Simulation summary

compound & symmetry & functional & remark & result & observed \\
\hline
LiIn & No. 227 & vdW-DF2 & from a calculation that gave no moduli & C11 16.4 GPa; C12 26.5 GPa; C13 26.5 GPa; C33 16.4 GPa; C44 7.9 GPa; C66 7.9 GPa & C11 55.89 GPa (single crystal, 293 K, ultrasonic), C12 41.69 GPa (single crystal, 293 K, ultrasonic), C44 26.66 GPa (single crystal, 293 K, ultrasonic) \\
LiN3 & No. 166 & DFT (PBEsol) & doubtful: the cell is unstable against strain in DFT & C11 57.94 GPa; C12 18.77 GPa; C13 17.52 GPa; C33 166.2 GPa; C44 -16.76 GPa & - \\
BaMgO2 & No. 129 & SevenNet-l3i5 (machine-learned potential) & doubtful: the cell is unstable against strain in DFT & C11 95.54 GPa; C12 157.3 GPa; C13 42.93 GPa; C33 157.6 GPa; C44 37.59 GPa & - \\
W3Co4Ag & No. 156 & PET-OMat-S (machine-learned potential) & - & C11 230.8 GPa; C12 234.6 GPa; C13 115.3 GPa; C33 307.9 GPa; C44 20.69 GPa & - \\